First-principles data

Compound, Symmetry, Case, Method, Remark, Result
Ca₃La₂PuN₆, C2/m, -, DFT-r2SCAN, -, Pu–N nearest-neighbor distance 2.08 Å; Ca–N nearest-neighbor distance 2.51 Å; La–N nearest-neighbor distance 2.53 Å
CaLa₃Al₂, Pmc2₁, -, DFT-r2SCAN, -, calcium electric field gradient (Vzz) 0.53 ×10²¹ V/m²; (Vxx − Vyy)/Vzz at the Ca site 0.15; magnitude of the Ca quadrupole coupling constant 0.520 MHz; highest nuclear quadrupole resonance frequency of calcium 0.111 MHz
amorphous Hf₀.₅₈Al₀.₄₂OxNy (N/(N+O) = 0.35), -, -, r2SCAN+rVV10, a learned potential made the glass, mass density 7.55 g cm⁻³
CuPd₃O₄, Pmna, -, r2SCAN+rVV10, -, ρ 7.79 g cm⁻³; energy above the lowest-energy combination of other phases 2 meV atom⁻¹; E_coh per atom 4.27 eV per atom
GeSb₂B₆N₆Te, P3, -, HSE06 with spin-orbit coupling, -, overall weight of one spin axis in the CB-edge spin texture with the HSE06 hybrid functional 50 %; valence-band-edge valley splitting calculated with HSE06 0.000 meV; HSE06+SOC band gap indirectness (E_dir − Eg) 0.40 eV
Cu₃(TeO₃)₂Br₂, C2/m, absolute temperature 300 K, r2SCAN+rVV10, -, median phonon mean free path for heat conduction 24 nm; median group speed of heat-conducting phonon modes 2.2 km s⁻¹; median lifetime of the phonons responsible for heat conduction 8.5 ps
Ba₂BiV₃O₁₁, P2₁/c, -, r2SCAN shifted to the HSE06 gap, -, photon energy at which the direct absorption coefficient reaches 1 μm⁻¹ 4.53 eV; theoretical onset energy in excess of the band gap Eg 0.03 eV; photon energy at which the direct absorption coefficient reaches 10 μm⁻¹ 4.61 eV; coefficient of direct absorption for 589 nm light 0.00 per μm; ideal solar cell efficiency for a 0.5 μm thick absorber with direct absorption only 0.0 %
Sr₂MgCu₂, P4/mbm, -, DFT-r2SCAN, -, resistivity–mean free path product along the worst axis 17.8 ×10⁻¹⁶ Ω m²
LaScZn₁₇, R3m, -, DFT-r2SCAN, -, lanthanum electric field gradient (Vzz) -0.66 ×10²¹ V/m²; (Vxx − Vyy)/Vzz at the La site 0.00; magnitude of the La quadrupole coupling constant 3.30 MHz; highest nuclear quadrupole resonance frequency of lanthanum 0.707 MHz; scandium electric field gradient (Vzz) -0.53 ×10²¹ V/m²; (Vxx − Vyy)/Vzz at the Sc site 0.00
FeB-type HfSi, -, dilute limit of Ir doping, DFT-r2SCAN, -, enthalpy of solution of Ir substituting for Si -0.78 eV; heat of solution of iridium on the silicon sublattice at the solubility limit 0.99 eV; relaxation volume of Ir on the Si site 7.1 Å³; Ir–vacancy binding energy for Ir on the Si site -0.39 eV
CoO₂, Fd3̄m, -, DFT-r2SCAN, -, heat of formation -1.0 eV per atom
Sr₂MnGaSe₅, Cmc2₁, -, r2SCAN+rVV10, -, Ga–Se nearest-neighbor distance 2.34 Å; Mn–Se nearest-neighbor distance 2.52 Å; Sr–Se nearest-neighbor distance 3.05 Å
Ba₂SeH₂, I4/mmm, "+1.6% strain along [100], no Poisson relaxation", ωB97X, -, theoretical min. direct gap 7.568 eV
Hf₂Se₃, P2₁/m, "(010) face, 3.7-Å-thick slab", DFT-r2SCAN, -, average distance from each atom to its closest neighbor 2.557 Å; distance between the top and bottom atomic planes of the slab 3.105 Å; minimum distance between any two atoms 2.524 Å
La2Ir3AuGe4, P-4m2, -, DFT-r2SCAN, -, partial DOS of La 5d states at EF per eV and La atom 0.59; partial DOS of La 4f states at EF per eV and La atom 0.069; partial DOS of Ir 5d states at EF per eV and Ir atom 0.52; partial DOS of Au 5d states at EF per eV and Au atom 0.15; partial DOS of Ge 4s states at EF per eV and Ge atom 0.024; partial DOS of Ge 4p states at EF per eV and Ge atom 0.35
Ga₃AlSbAs₃, P3m1, -, DFT-HSE06, doubtful: the gap is so narrow that the bands may be inverted, average electron effective mass 0.06 mₑ